First-principles data

At the AM05 level, the (11-20) surface of Cd4ZnSe2Te3 [R3m] (4.4 Å thin film) shows a surface ionization energy of 5.56 eV.
At the DFT (r2SCAN) level, the (01-18) surface of Pb2O3 [R-3] (terminated by Pb over half a layer of O, half a layer of O, Pb, half a layer of O, Pb, half a layer of O, Pb, 2 O and Pb, from the bulk band edges) shows a surface ionization energy of 5.78 eV.
At the r²SCAN+rVV10 level, the (010) surface of Sr2Sn(Se4)(OH)6·6H2O [P-1] (terminated by H over half a layer of O and H, from the bulk band edges) shows a surface ionization energy of 4.90 eV.
According to DFT (r2SCAN), the (001) surface of Sr2SmSbO6 [P21/c] (ending in 2 O over SmSb, from the bulk band edges) (remark: 4f levels left out) has a surface ionization energy of 5.78 eV.
According to hybrid DFT (HSE06), the (010) surface of MnVSbO6 [Pbcn] (terminated by 2 O over Mn, from the bulk band edges) has a surface ionization energy of 6.19 eV.
According to hybrid DFT (HSE06), the (100) surface of CsAlCl4 [Pnma] (ending in Cl over Cs, from the bulk band edges) has a surface ionization energy of 7.97 eV.
According to hybrid DFT (HSE06), the (101) surface of Cu2InAlSe4 [I-4] (ending in Se over In, Se and Al, from the bulk band edges) has a surface ionization energy of 5.82 eV.
At the DFT-PBEsol level, the (010) surface of InAl3P4 [Cm] (9.8 Å thin film) shows a surface ionization energy of 5.63 eV.
At the r²SCAN+rVV10 level, the (001) surface of Tl2Cd3Te4 [Ibam] shows a surface ionization energy of 4.45 eV.
According to HISS, the (010) surface of lithium azide (LiN3) [C2/m] (6.6 Å film) has a surface ionization energy of 7.25 eV.
According to hybrid DFT (HSE06), the (-111) surface of In2CrTiF8 [P-1] (terminated by F over F and F, from the bulk band edges) has a surface ionization energy of 5.51 eV.
At the r²SCAN+rVV10 level, the (001) surface of NaYS4 [P4/nbm] shows a surface ionization energy of 2.19 eV.
At the DFT (r2SCAN) level, the (100) surface of Ga8As7P [F-43m] (ending in half a plane of Ga over As3P, from the bulk band edges) shows a surface ionization energy of 4.82 eV.
At the r²SCAN+U level, the (110) surface of Ba2TiVO6 [I4/mmm] (ending in TiVO4 over Ba2O2, from the bulk band edges) shows a surface ionization energy of 5.80 eV.
According to hybrid DFT (HSE06), the (100) surface of orthorhombic NaBF4 (terminated by F over NaBF2, from the bulk band edges) has a surface ionization energy of 11.37 eV.
According to hybrid DFT (HSE06), the (100) surface of CaTiN2 [Pmmn] (terminated by CaTiN2 over CaTiN2, from the bulk band edges) has a surface ionization energy of 4.08 eV.
According to r²SCAN+rVV10, the (10-11) surface of SrBi2SnS6 [R3] (terminated by half a layer of S over Bi, S and S, from the bulk band edges) has a surface ionization energy of 5.84 eV.
At the hybrid DFT (HSE06) level, the (110) surface of CuAl5S8 [F-43m] (ending in S (out of AlS2) over AlS (out of AlS2) and CuAl3S4, from the bulk band edges) shows a surface ionization energy of 6.43 eV.
At the DFT (r2SCAN) level, the (010) surface of SrMgF4 [Cmc21] shows a surface ionization energy of 8.45 eV.
According to r²SCAN+rVV10, the (0001) surface of 1T-PtS2 [P-3m1] has a surface ionization energy of 5.99 eV.
At the DFT (r2SCAN) level, the (11-1) surface of AgGaSeS [Cc] (ending in Ag over S, from the bulk band edges) shows a surface ionization energy of 5.69 eV.
At the DFT (r2SCAN) level, the (100) surface of YScIn2N4 [I-4m2] (4.7 Å film) shows a surface ionization energy of 4.06 eV.
At the r²SCAN+rVV10 level, the (210) surface of Ba4TiAs4 [P-43n] (ending in BaAs (out of Ba5As) over Ba4As (out of Ba5As), BaAs, BaAs5, Ti, Ba5As (out of Ba5As2) and Ba2As5, from the bulk band edges) shows a surface ionization energy of 3.37 eV.
According to hybrid DFT (HSE06), the (110) surface of BaZn2Si2O7 [Cmcm] (terminated by 2 O over Si, from the bulk band edges) has a surface ionization energy of 7.98 eV.
At the DFT (r2SCAN) level, the (112) surface of LiSr2AlBi2H2 [P-4m2] shows a surface ionization energy of 3.81 eV.
At the hybrid DFT (HSE06) level, the (010) surface of Hg2GeO4 [Fddd] (terminated by 2 O over Hg, from the bulk band edges) shows a surface ionization energy of 7.99 eV.
At the DFT (r2SCAN) level, the (01-12) surface of Cr2O3 [R-3c] shows a surface ionization energy of 5.11 eV.
At the HSE12 level, P at the N position (P_{N}) (site 1 of 3) in a sheet of CuB2C8N8 (1 out of 8) (remark: doubtful) shows an ionization energy of 7.83 eV.
At the DFT-PBEsol level, the (001) surface of RbSrCl3 [Pnma] (7.6 Å film) shows a surface ionization energy of 6.66 eV.
At the hybrid DFT (HSE06) level, the (100) surface of In4GeS4 [Pa-3] (terminated by S over 2 In, from the bulk band edges) shows a surface ionization energy of 6.43 eV.
At the hybrid DFT (HSE06) level, the (0001) surface of BiSb3Te6 [R3m] (ending in Te over Sb, Te and Bi, from the bulk band edges) shows a surface ionization energy of 4.80 eV.
At the DFT (r2SCAN) level, the (001) surface of Ga2SbP [I-42d] (terminated by half a layer of Ga over SbP, from the bulk band edges) shows a surface ionization energy of 4.66 eV.